Q: What does HSE06 give for the (10-10) surface of corundum-type Mg4Ta2O9 (P-3c1) (ending in Mg2O2 over O, from the bulk band edges)?
A: The VBM depth below vacuum is 7.15 eV.

Q: What does r2SCAN+rVV10 give for a (110) slab of In₃AlSb₄ (I4̄2m) (InAlSb₂ termination above Sb, from the bulk band edges)?
A: The VBM depth below vacuum is 4.84 eV.

Q: What does HSE06 give for a (010) slab of ε-VO(PO₄) (Cc) (half a plane of O termination above V, from the bulk band edges)?
A: The VBM depth below vacuum is 9.67 eV.

Q: What does r2SCAN+rVV10 give for a (312̄) slab of SbSe₂ (C2/m) (Se termination above Se, Se and SbSe, from the bulk band edges)?
A: The VBM depth below vacuum is 5.03 eV.

Task: estimate the r2SCAN+rVV10 result for a (112̄0) slab of Ca₇Mg₂Sb₂Te₆ (R3̄m).
Answer: VBM depth below vacuum 3.77 eV

Q: What does HSE06 give for the (01-11) surface of Ba3Sc2WO9 (P-3m1) (ending in Sc2WO6 over O, from the bulk band edges)?
A: The VBM depth below vacuum is 6.58 eV.

Q: What does HSE06 give for the (101) surface of BeGeP2 (I-42d) (ending in half a plane of P over Be, from the bulk band edges)?
A: The VBM depth below vacuum is 5.29 eV.

Task: estimate the HSE06 result for a (100) slab of MgCdTe₂ (P4̄m2) (MgTe termination above CdTe, from the bulk band edges).
Answer: VBM depth below vacuum 5.98 eV

Task: estimate the r²SCAN result for a (201̄) slab of SrP₃ (C2/m) (Sr termination above Sr and 6 P, from the bulk band edges).
Answer: VBM depth below vacuum 2.91 eV